Compound & Space group & Theory & Result \\
\hline
YCuSnTe3 & Cmcm & r2SCAN+rVV10 & unit cell volume (24 atoms) 674.9 Å³ \\
Hf$_2$Ti$_3$NbN$_6$ & P$\bar{3}$m1 & DFT (PBEsol) & unit cell volume (Z = 1) 122.8 Å³; volume per atom 10.23 Å³ \\